Calculated properties

compound	space group	functional	wavelength (dip in reflectance) [nm]	reflectance (dip in reflectance) [%]
Ba8Ag2Au3	Cmmm	r2SCAN	460	17